Calculations on Lu6FeSb2 (space group P-62m) with DFT-r2SCAN yield an energy above hull (E_hull) of 0.0 meV per atom, a cohesive energy per atom of 4.55 eV/atom, a density of states at the Fermi level of 0.56 per eV per atom, a band value of the electronic specific heat coefficient of 11.88 mJ/(mol K²), a mass per unit volume of 9.94 g/cm³ and a formation enthalpy with spin-orbit coupling of -0.585 eV/atom.

With DFT-r2SCAN, we obtain for As1 Sc2 (space group P4/nmm) an energy above hull (E_hull) of 2 meV per atom, a cohesive energy per atom of 4.75 eV/atom, a density of states at the Fermi level of 0.59 per eV per atom, a band value of the electronic specific heat coefficient of 4.17 mJ/(mol K²) and a mass per unit volume of 4.59 g/cm³.

Calculations on Ni4 Rh3 (space group C2/m) with DFT-r2SCAN yield an energy above hull (E_hull) of 18 meV per atom, a cohesive energy per atom of 4.97 eV/atom, a density of states at the Fermi level of 0.95 per eV per atom, a band value of the electronic specific heat coefficient of 15.75 mJ/(mol K²) and a mass per unit volume of 10.58 g/cm³.

Calculations on Ni5 Sb1 Sc1 (space group P4/mmm) with DFT-r2SCAN yield an energy above hull (E_hull) of 209 meV per atom, a cohesive energy per atom of 4.48 eV/atom, a density of states at the Fermi level of 0.18 per eV per atom, a band value of the electronic specific heat coefficient of 3.01 mJ/(mol K²), a mass per unit volume of 7.92 g/cm³ and a formation enthalpy with spin-orbit coupling of -0.212 eV/atom.